Simulation summary

Task: estimate the r²SCAN result for La13In2 (P-1).
Answer: magnetic moment 0.00 μB per formula unit

Q: What does PBEsol give for antiperovskite Er3TlC (remark: 4f moments left out)?
A: The magnetic moment is 0.00 μB per formula unit.

Q: What does r2SCAN+rVV10 give for Ru3AlSb4 (P4/nmm) (remark: the magnetic order is undecided)?
A: The magnetic moment is 0.00 μB per formula unit.

Q: What does r²SCAN give for rhombohedral nickel monoselenide?
A: The magnetic moment is 0.00 μB per formula unit.

Task: estimate the r²SCAN result for CaCoNi2Ga4 (R-3m).
Answer: magnetic moment 1.14 μB per formula unit

Q: What does r²SCAN give for KCoH3 (P6_3/mmc) (remark: the magnetic order is undecided)?
A: The magnetic moment is 0.00 μB per formula unit.

Task: estimate the r2SCAN+rVV10 result for Ra5MoN5 (C2/m).
Answer: magnetic moment 0.00 μB per formula unit

Task: estimate the r2SCAN+U result for HgNiPtO4 (P4_122).
Answer: magnetic moment 0.00 μB per formula unit

Q: What does PBEsol give for Sr3RuFe2Se9 (P-3m1) (remark: doubtful; another spin order may be lower)?
A: The magnetic moment is 4.91 μB per formula unit.

Q: What does r²SCAN give for NiTi3S6 (R-3)?
A: The magnetic moment is 0.28 μB per formula unit.

Q: What does vdW-DF-cx give for calcite-type iron(III) borate (remark: in its own antiferromagnetic order)?
A: The magnetic moment is 0.00 μB per formula unit.

Task: estimate the PBE+U result for YHgV3O8 (Cmc21).
Answer: magnetic moment 0.00 μB per formula unit

Task: estimate the r²SCAN result for Ra2DyNbO6 (Fm-3m) (remark: 4f moments left out).
Answer: magnetic moment 0.00 μB per formula unit

Task: estimate the PBEsol+SOC result for Co3AuAl4 (P3m1) (remark: another spin order may be lower).
Answer: magnetic moment 3.51 μB per formula unit

Task: estimate the HSE06 result for Zn3Zr2TiN6 (P31m).
Answer: magnetic moment 0.00 μB per formula unit

Task: estimate the r2SCAN+D4 result for CeCu2Si2 (I4/mmm) (remark: in its own antiferromagnetic order).
Answer: magnetic moment 0.00 μB per formula unit

Q: What does r²SCAN give for Zn3BeSe4 (P-43m)?
A: The magnetic moment is 0.00 μB per formula unit.

Task: estimate the r²SCAN result for Mn3Ni2Al (Cmmm).
Answer: magnetic moment 13.04 μB per formula unit

Q: What does r²SCAN give for LaNi5In (P6_3/mmc)?
A: The magnetic moment is 1.42 μB per formula unit.

Task: estimate the r²SCAN result for Sn5Te6 (C2/m).
Answer: magnetic moment 0.00 μB per formula unit

Q: What does r2SCAN+rVV10 give for RaSrThSnO6 (R3)?
A: The magnetic moment is 0.00 μB per formula unit.

Q: What does r2SCAN+rVV10 give for BeP2 (C2/c)?
A: The magnetic moment is 0.00 μB per formula unit.

Task: estimate the PBE+U result for V6ReO12 (R-3) (remark: another spin order may be lower).
Answer: magnetic moment 1.01 μB per formula unit

Task: estimate the PBEsol result for Fe5CoPd4 (Cmmm) (remark: another spin order may be lower).
Answer: magnetic moment 17.14 μB per formula unit

Task: estimate the r²SCAN result for PbBeF4 (lead tetrafluoroberyllate) (I4_1/a).
Answer: magnetic moment 0.00 μB per formula unit

Q: What does r²SCAN give for CaGa2Ge2 (P-3m1)?
A: The magnetic moment is 0.00 μB per formula unit.

Task: estimate the LDA result for Mn2RuZnC (P4/mmm) (remark: not the ground state).
Answer: magnetic moment 3.42 μB per formula unit

Q: What does r²SCAN give for Ca2NiC (P-6m2)?
A: The magnetic moment is 0.27 μB per formula unit.

Q: What does PBEsol+SOC give for WVS3Se (P3m1) (remark: another spin order may be lower)?
A: The magnetic moment is 0.70 μB per formula unit.

Q: What does r2SCAN+rVV10 give for NaGaS2 (I222)?
A: The magnetic moment is 0.00 μB per formula unit.

Task: estimate the PBE result for LaO (lanthanum monoxide) (R-3m).
Answer: magnetic moment 0.00 μB per formula unit

Task: estimate the r2SCAN+D3 result for TiBr2 (titanium(II) bromide) (P-3m1) (remark: in its own antiferromagnetic order).
Answer: magnetic moment 0.00 μB per formula unit